crystal & symmetry & theory & result \\
\hline
BaMgAu2Ga2 intermetallic & P-3m1, no. 164 & r2SCAN meta-GGA & total DOS at the Fermi energy calculated with SOC 0.39 per eV per atom \\
FeRu2Ir6 intermetallic & C2/m, no. 12 & r2SCAN meta-GGA & total DOS at the Fermi energy calculated with SOC 0.92 per eV per atom; cohesive energy per atom with spin-orbit coupling (SOC) 6.16 eV/atom \\
Y5SbTe5 & C2/m, no. 12 & r²SCAN+rVV10 & total DOS at the Fermi energy calculated with SOC 0.32 per eV per atom \\
EuBi2 intermetallic & Cmcm, no. 63 & r²SCAN+rVV10 & total DOS at the Fermi energy calculated with SOC 0.54 per eV per atom \\
Y4AuTe2Se & P2/m, no. 10 & r²SCAN+rVV10 & total DOS at the Fermi energy calculated with SOC 0.53 per eV per atom \\
Sc2PtZn & P4/mmm & r2SCAN meta-GGA & total DOS at the Fermi energy calculated with SOC 0.54 per eV per atom; cohesive energy per atom with spin-orbit coupling (SOC) 4.53 eV/atom \\
Hf4ON & P21/c & r2SCAN meta-GGA & total DOS at the Fermi energy calculated with SOC 0.44 per eV per atom; cohesive energy per atom with spin-orbit coupling (SOC) 6.90 eV/atom \\
Mg3PtAu2 intermetallic & P4/mmm, no. 123 & r2SCAN meta-GGA & total DOS at the Fermi energy calculated with SOC 0.30 per eV per atom \\